First-principles data

Compound	Symmetry	System	Functional	Median free path (heat carriers) [nm]	Median speed (heat carriers) [km/s]	Median lifetime (heat carriers) [ps]
Ca<sub>3</sub>Cr<sub>2</sub>Ti<sub>3</sub>O<sub>12</sub>	Ia-3d	for T = 300 K	r2SCAN+U	40	3.9	9.1